DFT results

Crystal  Space group  System  Method  Result  experimental value
fluorite-type PtGa₂  -  -  PBEsol  mass density 10.70 g/cm3; ⟨dNN⟩ 2.564 Å; lattice parameter along the a axis 5.922 Å; average nearest-neighbor distance at the 4-coordinate Ga site 2.564 Å  a = 5.91 Å (C1 (fluorite or antifluorite type))
Be1 Si1 Zr1 (112̄0) surface  P6₃/mmc, no. 194  film thickness 5.6 Å  LDA  E_vac − EF 4.39 eV  -
B2 Ir1 Lu1 Os2  Cmmm, no. 65  spin polarisation off  r2SCAN  formation energy from the elements -0.50 eV per atom  -
SnSi2O6  C222  -  HSE06@PBE  calculated VBM–CBM gap 5.21 eV  -